{"compound": "orthorhombic FeSi₂", "system": "In_Si center, site 16g at 0.13 0.23 0.45", "method": "r²SCAN with HSE06 band edges", "charge-state transition level (-1/0) referenced to the VBM [eV]": 0.36, "charge-state transition level (-1/0) under the CBM [eV]": 1.23}
{"compound": "Bi7Ta3O18", "space_group": "P1", "system": "interstitial H", "method": "DD-RSH-CAM", "charge-state transition level (-1/+1) referenced to the VBM [eV]": 3.40, "charge-state transition level (-1/+1) under the CBM [eV]": 0.81}
{"compound": "quartz-type GeO₂", "system": "nearest-neighbor F_O–Al_Ge pair", "method": "PBE0", "charge-state transition level (0/+1) referenced to the VBM [eV]": 0.96}
{"compound": "Be2SnSiAs4", "space_group": "I-4", "system": "Si vacancy", "method": "r²SCAN with HSE06 band edges", "remark": "further charges may be stable", "charge-state transition level (0/+1) referenced to the VBM [eV]": 0.05, "charge-state transition level (0/+1) under the CBM [eV]": 1.26}
{"compound": "hexagonal antiperovskite Ba₃SbN", "system": "Hᵢ center", "method": "r²SCAN+rVV10 with HSE06 band edges", "charge-state transition level (-1/+1) referenced to the VBM [eV]": 1.23}
{"compound": "Ba₂Si₅N₈", "space_group": "Pmn2₁, No. 31", "system": "Siᵢ center", "method": "r²SCAN with HSE06 band edges", "remark": "further charges may be stable", "charge-state transition level (+2/+4) referenced to the VBM [eV]": 1.44, "charge-state transition level (+2/+4) under the CBM [eV]": 2.68, "charge-state transition level (+1/+2) referenced to the VBM [eV]": 2.83, "charge-state transition level (+1/+2) under the CBM [eV]": 1.29, "charge-state transition level (0/+1) referenced to the VBM [eV]": 3.02, "charge-state transition level (0/+1) under the CBM [eV]": 1.11}
{"compound": "Mo₄Nd₂TlLiO₁₆", "space_group": "C2/c, No. 15", "system": "v_Li center", "method": "HSE06", "remark": "further charges may be stable; 4f levels left out", "charge-state transition level (-1/0) referenced to the VBM [eV]": 0.61, "charge-state transition level (-1/0) under the CBM [eV]": 3.20}
{"compound": "Ta2O3(TeO3)2", "space_group": "P21/c", "system": "V on Ta's site, site 4e at 0.37 0.0 0.6", "method": "r²SCAN with HSE06 band edges", "charge-state transition level (0/+1) referenced to the VBM [eV]": 0.97, "charge-state transition level (0/+1) under the CBM [eV]": 3.71, "charge-state transition level (-1/0) referenced to the VBM [eV]": 2.81, "charge-state transition level (-1/0) under the CBM [eV]": 1.86}
{"compound": "Nb₃AgO₈", "space_group": "Ibam, No. 72", "system": "Oᵢ center", "method": "r²SCAN with HSE06 band edges", "remark": "further charges may be stable", "charge-state transition level (0/+1) referenced to the VBM [eV]": 1.11, "charge-state transition level (0/+1) under the CBM [eV]": 1.93, "charge-state transition level (-2/0) referenced to the VBM [eV]": 1.64}
{"compound": "Cd₃SiO₅", "space_group": "P4/nmm, No. 129", "system": "F_O center, site 2c at 0.25 0.25 0.89", "method": "r²SCAN with HSE06 band edges", "remark": "further charges may be stable; Its formation energy is below zero at every Fermi level, so either the crystal takes up this defect in bulk, or a competing phase that would limit it isn't listed", "charge-state transition level (0/+1) referenced to the VBM [eV]": 2.50, "charge-state transition level (0/+1) under the CBM [eV]": 0.02}
{"compound": "RhBiS", "space_group": "P2₁3, No. 198", "system": "v_Rh center", "method": "r²SCAN with HSE06 band edges", "remark": "further charges may be stable", "charge-state transition level (-1/+1) referenced to the VBM [eV]": 0.18, "charge-state transition level (-1/+1) under the CBM [eV]": 0.76, "charge-state transition level (-2/-1) referenced to the VBM [eV]": 0.58, "charge-state transition level (-2/-1) under the CBM [eV]": 0.36, "charge-state transition level (-3/-2) referenced to the VBM [eV]": 0.72, "charge-state transition level (-3/-2) under the CBM [eV]": 0.22}
{"compound": "non-crystalline In–Ga–Zn–O (14.3 at.% In, 14.3 at.% Ga, 14.3 at.% Zn and 57.1 at.% O)", "system": "Ta_Ga center, mean over sites", "method": "HSE06", "remark": "this method failed its lab check; a learned potential made the glass; often metastable", "charge-state transition level (0/+2) referenced to the VBM [eV]": 3.19, "charge-state transition level (0/+2) under the CBM [eV]": -0.44}
{"compound": "cubic In₂O₃", "system": "nearest-neighbor Zn_In–Ga_In pair", "method": "PBE0", "charge-state transition level (-1/0) referenced to the VBM [eV]": 1.39}
{"compound": "AlN", "space_group": "P4₂/mnm, No. 136", "system": "Alᵢ center", "method": "r²SCAN with HSE06 band edges", "charge-state transition level (+2/+3) referenced to the VBM [eV]": 3.75, "charge-state transition level (+2/+3) under the CBM [eV]": 1.45, "charge-state transition level (+1/+2) referenced to the VBM [eV]": 3.92, "charge-state transition level (+1/+2) under the CBM [eV]": 1.28, "charge-state transition level (0/+1) under the CBM [eV]": 0.47, "charge-state transition level (-1/0) referenced to the VBM [eV]": 4.77}
{"compound": "NbAgRb₂S₄", "space_group": "Fddd, No. 70", "system": "v_Nb center", "method": "DD-RSH-CAM", "remark": "further charges may be stable", "charge-state transition level (-1/+1) referenced to the VBM [eV]": 2.52, "charge-state transition level (-1/+1) under the CBM [eV]": 1.70}
{"compound": "β-Si3N4", "space_group": "P63/m", "system": "Hf on Si's site next to P on Si's site", "method": "PBE0", "charge-state transition level (-1/+1) referenced to the VBM [eV]": 4.08, "charge-state transition level (-3/-1) referenced to the VBM [eV]": 5.06}
{"compound": "CaV2O6", "space_group": "C2/m", "system": "Mo on V's site", "method": "r²SCAN with HSE06 band edges", "charge-state transition level (0/+1) referenced to the VBM [eV]": 3.32, "charge-state transition level (0/+1) under the CBM [eV]": 1.18}
{"compound": "romarchite (SnO)", "system": "nearest-neighbor v_O–Ga_Sn pair", "method": "r2SCAN", "charge-state transition level (-1/+1) referenced to the VBM [eV]": 0.31}
{"compound": "Ge₂P₂S₆", "space_group": "Pc, No. 7", "system": "Se_S center, site 2a at 0.2 0.07 0.34", "method": "r²SCAN+rVV10 with HSE06 band edges", "remark": "further charges may be stable", "charge-state transition level (0/+2) referenced to the VBM [eV]": 0.29, "charge-state transition level (0/+2) under the CBM [eV]": 2.60, "charge-state transition level (-2/0) referenced to the VBM [eV]": 2.08, "charge-state transition level (-2/0) under the CBM [eV]": 0.81}
{"compound": "Sn2O(CN2)", "space_group": "Pccn", "system": "interstitial H", "method": "HSE06", "charge-state transition level (-1/+1) referenced to the VBM [eV]": 1.18, "charge-state transition level (-1/+1) under the CBM [eV]": 0.82}
{"compound": "C₉H₇NO₄Zn", "space_group": "C2/c, No. 15", "system": "v_H center, site 8f at 0.23 0.17 0.12", "method": "r²SCAN+rVV10 with HSE06 band edges", "charge-state transition level (0/+1) referenced to the VBM [eV]": 2.35, "charge-state transition level (0/+1) under the CBM [eV]": 2.34, "charge-state transition level (-1/0) referenced to the VBM [eV]": 3.19, "charge-state transition level (-1/0) under the CBM [eV]": 1.50}
{"compound": "PtSm₂BaO₅", "space_group": "P4/mbm, No. 127", "system": "Oᵢ center", "method": "HSE06", "remark": "further charges may be stable; 4f levels left out", "charge-state transition level (-1/0) referenced to the VBM [eV]": 1.38, "charge-state transition level (-1/0) under the CBM [eV]": 2.52, "charge-state transition level (-2/-1) referenced to the VBM [eV]": 2.53, "charge-state transition level (-2/-1) under the CBM [eV]": 1.37}
{"compound": "In₂Se₂S", "space_group": "I4₁md, No. 109", "system": "Mg_In center", "method": "r²SCAN+rVV10 with HSE06 band edges", "remark": "further charges may be stable", "charge-state transition level (-1/0) referenced to the VBM [eV]": 0.74, "charge-state transition level (-1/0) under the CBM [eV]": 1.61}
{"compound": "WSr₃N₄", "space_group": "Pmn2₁, No. 31", "system": "W_Sr center, site 4b at 0.24 0.33 0.5", "method": "r²SCAN with HSE06 band edges", "charge-state transition level (+3/+4) referenced to the VBM [eV]": 1.18, "charge-state transition level (+3/+4) under the CBM [eV]": 1.95, "charge-state transition level (+2/+3) referenced to the VBM [eV]": 1.38, "charge-state transition level (+2/+3) under the CBM [eV]": 1.75, "charge-state transition level (+1/+2) referenced to the VBM [eV]": 2.17, "charge-state transition level (+1/+2) under the CBM [eV]": 0.96}
{"compound": "LiNb6Cl19", "space_group": "Pmma", "system": "interstitial H", "method": "HSE06", "charge-state transition level (0/+1) referenced to the VBM [eV]": 0.90, "charge-state transition level (0/+1) under the CBM [eV]": 0.78}
{"compound": "monoclinic HfO₂", "system": "nearest-neighbor Ta_Hf–Ba_Hf pair", "method": "r2SCAN", "charge-state transition level (-2/-1) referenced to the VBM [eV]": 4.23, "charge-state transition level (-3/-2) referenced to the VBM [eV]": 4.74}
{"compound": "post-aragonite BaCO₃", "system": "Oᵢ center", "method": "HSE06", "remark": "further charges may be stable", "charge-state transition level (-1/0) referenced to the VBM [eV]": 2.22, "charge-state transition level (-1/0) under the CBM [eV]": 4.25, "charge-state transition level (-2/-1) referenced to the VBM [eV]": 2.23, "charge-state transition level (-2/-1) under the CBM [eV]": 4.24}
{"compound": "WScN₃", "space_group": "P2₁/m, No. 11", "system": "Nᵢ center", "method": "DD-RSH-CAM", "remark": "further charges may be stable", "charge-state transition level (+1/+3) referenced to the VBM [eV]": 1.23, "charge-state transition level (+1/+3) under the CBM [eV]": 1.67, "charge-state transition level (0/+1) referenced to the VBM [eV]": 1.73, "charge-state transition level (0/+1) under the CBM [eV]": 1.17, "charge-state transition level (-1/0) referenced to the VBM [eV]": 2.66, "charge-state transition level (-1/0) under the CBM [eV]": 0.24}
{"compound": "Sn₃TiO₈", "space_group": "Immm, No. 71", "system": "Cl_O center, site 8m at 0.24 0 0.19", "method": "r²SCAN with HSE06 band edges", "remark": "further charges may be stable", "charge-state transition level (0/+1) referenced to the VBM [eV]": 3.13, "charge-state transition level (0/+1) under the CBM [eV]": 0.63}
{"compound": "UO3", "space_group": "Pm-3m", "system": "interstitial O", "method": "HSE06", "remark": "The perfect crystal gains by a distortion that a defect or a carrier set off in another calculation, so it is probably unstable at 0 K, and these numbers are for the undistorted form", "charge-state transition level (+1/+2) referenced to the VBM [eV]": 0.63, "charge-state transition level (+1/+2) under the CBM [eV]": 2.61, "charge-state transition level (0/+1) referenced to the VBM [eV]": 1.24, "charge-state transition level (0/+1) under the CBM [eV]": 2.00, "charge-state transition level (-2/0) referenced to the VBM [eV]": 3.03, "charge-state transition level (-2/0) under the CBM [eV]": 0.21}
{"compound": "In₂CdGeAs₄", "space_group": "I4̄2m, No. 121", "system": "Y_Cd center", "method": "HSE06", "charge-state transition level (0/+1) referenced to the VBM [eV]": 0.47, "charge-state transition level (0/+1) under the CBM [eV]": 0.00}
{"compound": "RbVO₈P₂", "space_group": "P2₁/c, No. 14", "system": "Va_O center, site 4e at 0.04 0.02 0.9", "method": "HSE06", "remark": "further charges may be stable", "charge-state transition level (+1/+2) referenced to the VBM [eV]": 0.36, "charge-state transition level (+1/+2) under the CBM [eV]": 3.13, "charge-state transition level (0/+1) referenced to the VBM [eV]": 2.22, "charge-state transition level (0/+1) under the CBM [eV]": 1.27}